With SevenNet-0 (machine-learned potential), we obtain for Ca4Te3Se in No. 221 a unit cell volume (8 atoms) of 251.3 Å³.

Calculations on NiPt2Pd in No. 123 with r²SCAN+rVV10 yield a unit cell volume (Z = 1) of 55.82 Å³.